DFT results

tetragonal Au1 Ni5 (P4/mmm)
functional: PET-OMat-S (machine-learned potential)
stiffness matrix element C44: 97.33 GPa
polycrystalline Poisson's ratio ν (Hill average): 0.348
polycrystalline longitudinal elastic wave velocity v$_l$: 4.898 km/s
speed of sound (shear waves, polycrystal): 2.364 km/s
θ$_D$ from elastic constants: 345.2 K

tetragonal Au1 Cs5 O2 Po1 (P4/mmm)
functional: DFT-HSE06
calculated lowest direct bandgap: 2.15 eV
calculated fundamental gap including spin–orbit effects: 1.91 eV
calculated minimum vertical band gap in the presence of SOC: 1.93 eV

monoclinic Ag4 Al7 (C2/m)
functional: DFT-r2SCAN
ε$_1$ at 633 nm: -30
absorptive part ε$_2$ of the complex permittivity for 633 nm light: 30

Ba5Cd2Sb4O2 (C2/m), (001) surface, ending in Cd over Sb, from the bulk band edges
functional: r2SCAN+rVV10
VBM depth below vacuum: 3.87 eV

trigonal S2 Se4 Sn2 Zr1 (P3m1), uniaxial strain ε = +2.4% along [0001]
functional: rVV10
remark: without LO-TO splitting
highest optical phonon frequency at Γ: 297 cm⁻¹

Ta2N3 (P-4m2)
functional: r2SCAN+rVV10, for the best-conducting or the mean polarisation
interband onset energy (interband ε₂ = 1, best-conducting or average polarisation): 1.51 eV
lowest plasmon excitation energy (polarization-averaged or polarized along the best-conducting direction): 1.32 eV

orthorhombic Mg1 Ru4 Ta3 (Pmmm)
functional: DFT-r2SCAN
stiffness matrix element C$_{44}$: 124 GPa
stiffness matrix element C$_{55}$: 116 GPa
stiffness matrix element C$_{66}$: 107 GPa

trigonal Ca3 Cu2 Mg2 Sb4 (P$\bar{3}$m1)
functional: DFT-HSE06
calculated lowest direct bandgap: 1.62 eV
calculated fundamental gap including spin–orbit effects: 0.44 eV
calculated minimum vertical band gap in the presence of SOC: 1.45 eV

KYTe4 (P4/nbm), start: r²SCAN, carriers: electrons
functional: G0W0@r2SCAN, with spin-orbit coupling where it matters, at 300 K
G0W0 electron density-of-states effective mass: 3.44 m_e

Sc13Hf3 (Amm2)
functional: DFT-r2SCAN
plasma energy: 1.87 eV
rms electron group velocity at E$_F$: 2.01 ×10⁵ m/s
ρ$_0$ × λ: 32.2 ×10⁻¹⁶ Ω m²
minimum plasma frequency: 1.56 eV
maximum Drude plasma frequency: 2.11 eV
ρλ product along the best axis: 25.8 ×10⁻¹⁶ Ω m²

spinel ZnGa$_2$O$_4$ (Fd$\bar{3}$m)
functional: DFT-HSE06
calculated energy band gap: 4.36 eV

monoclinic Ca5 N6 Si2 (C2/m)
functional: DFT-r2SCAN
highest longitudinal-optic (LO) polar mode frequency: 907 cm⁻¹

Cu1 Nb2 O6, thin (100)-oriented layer, around 11 Å in thickness, indices relative to the ordered structure's axes, outermost O exchanged for S
functional: PBEsol+DMFT
largest local d moment surviving at long times in the paramagnet: 0.835 Bohr magnetons
max. instantaneous d moment: 1.501 Bohr magnetons

CdS$_{0.75}$Te$_{0.25}$ (P6$_3$mc), randomly mixed alloy
functional: r2SCAN+rVV10
ΔE$_f$: -0.70 eV atom⁻¹

tetragonal Co1 Cr1 Pt2 (P4/mmm)
functional: DFT-r2SCAN
interband contribution to ε$_2$ at 0.75 eV: 40
interband contribution to ε$_2$ at 1 eV: 39
interband contribution to ε$_2$ at 1.25 eV: 38
interband contribution to ε$_2$ at 1.5 eV: 43
interband contribution to ε$_2$ at 2 eV: 36

rhombohedral Li8 Mn1 O6 (R$\bar{3}$)
functional: r2SCAN+U
volume: 7.9 Å3/atom

orthorhombic Al3 B1 Sb4 (Pmm2)
functional: M05
calculated direct gap E$_g$,dir: 1.651 eV

trirutile-type Bi$_2$MgO$_6$
functional: r2SCAN + SOC
remark: The undoped crystal's own electrons and holes change the coefficient by 10 μV/K or more up to 10¹⁹ per cm³ at 300 K, up to 10²⁰ at 600 K and up to 10²⁰ at 900 K, and the second set's often at heavier doping and lower temperature too. Those values, of which some even have their sign reversed, hang on the gap, and on giving electrons and holes the same relaxation time. r2SCAN usually makes a gap too narrow. HSE06 gives these bands a gap of 1.09 eV
intrinsic charge-carrier density (n$_i$, 300 K): 6.1e+17 cm^-3
intrinsic charge-carrier density (n$_i$, 600 K): 6.7e+18 cm^-3
intrinsic charge-carrier density (n$_i$, 900 K): 2e+19 cm^-3

(10$\bar{1}$0) hexagonal Mg2 Mn1 Ni3 surface (P6$_3$/mmc), 12.7 Å thick layer
functional: DFT-HSE06
calculated energy band gap: 0.00 eV

tetragonal C3 Hf3 N2 V2 (I4/mmm)
functional: DFT-PBEsol
bulk modulus B$_0$: 269 GPa

monoclinic Mg2 Na3 Np1 S6 (C2/m)
functional: DFT-r2SCAN
stiffness matrix element C$_{11}$: 95.5 GPa
stiffness matrix element C$_{12}$: 37.0 GPa
stiffness matrix element C$_{13}$: 27.3 GPa
stiffness matrix element C$_{22}$: 94.6 GPa
stiffness matrix element C$_{23}$: 27.9 GPa
stiffness matrix element C$_{33}$: 80.9 GPa

Ag2SbTe (Amm2)
functional: DFT-r2SCAN
Fermi-level DOS projected onto Ag 4d orbitals (per eV per Ag atom): 0.060
Fermi-level DOS projected onto Sb 5s orbitals (per eV per Sb atom): 0.039
Fermi-level DOS projected onto Sb 5p orbitals (per eV per Sb atom): 0.49
Fermi-level DOS projected onto Te 5s orbitals (per eV per Te atom): 0.021
Fermi-level DOS projected onto Te 5p orbitals (per eV per Te atom): 0.55

triclinic As26 Ga27 N1 (P1), point defect Si$_{Ga}$, site 1a: 0.26 0.52 0.93
functional: DFT-HSE06
(1+/0) CTL above the VBM: 1.07 eV
donor ionization energy (1+/0): 0.00 eV

cubic Ca1 F6 Pb1 (Fm$\bar{3}$m), external pressure of 4 GPa
functional: GLLB-SC
calculated direct gap E$_g$,dir: 7.607 eV

monoclinic La1 Mo1 O4 (C2/c), for T = 300 K
functional: r2SCAN+U
third- to second-order force ratio F$_3$/F$_2$ in percent at classical thermal displacements: 15
four-phonon percentage of the total scattering rate of heat-carrying phonons: 9
off-diagonal contribution to lattice thermal conductivity in percent: 13

hexagonal Ga6 Ni4 Sr1 (P$\bar{6}$m2)
functional: DFT-r2SCAN
wavelength of the reflectance dip: 400 nm
R$_{min}$ at the reflectivity dip: 44 %

orthorhombic Ag1 N1 Sr2 (Cmcm)
functional: DFT-r2SCAN
remark: metallic, and in good metals electrons carry most of the heat
ratio of bulk modulus to shear modulus: 1.79
longitudinal speed of sound: 3.87 km/s
shear-wave speed c$_s$: 2.19 km/s
mean sound speed: 2.44 km/s
T$_D$: 251 K
minimum lattice thermal conductivity: 0.55 W/m·K

Cu8O7 (Cm), (100) surface, ending in O over 4 Cu and, on the other side, ending in 2 O over 3 Cu
functional: DFT-r2SCAN
average surface energy: 0.89 J/m^2
average tensile surface stress (τ$_{11}$ + τ$_{22}$)/2: 1.0 N/m

cubic Sn1 Te8 V4 (F$\bar{4}$3m)
functional: r2SCAN+rVV10
vanadium electric field gradient (V$_{zz}$): -2.93 ×10²¹ V/m²
η$_Q$(V): 0.77
magnitude of the V quadrupole coupling constant: 3.68 MHz
maximum vanadium nuclear quadrupole resonance (NQR) frequency: 0.738 MHz

(100) tetragonal As1 Hf1 P1 surface (P4/nmm), 10.7 Å thick layer
functional: DFT-r2SCAN
remark: doubtful
density of states within about 0.2 eV of the Fermi energy: 0.377 states/eV per atom

orthorhombic Ni1 Pt5 (Cmmm)
functional: DFT-r2SCAN
phonon free energy at 50 K: 23 meV/atom
phonon free energy at 100 K: 18 meV/atom
phonon free energy at 200 K: -6 meV/atom
phonon free energy at 298 K: -42 meV/atom
phonon free energy at 600 K: -195 meV/atom
phonon free energy at 1000 K: -458 meV/atom

monoclinic C$_9$H$_5$FN$_2$O$_3$ (P2$_1$/c)
functional: r2SCAN+rVV10
average Bader charge of C: 0.24 e
average Bader charge of H: 0.11 e
average Bader charge of O: -0.59 e
average Bader charge of N: -0.12 e
average Bader charge of F: -0.69 e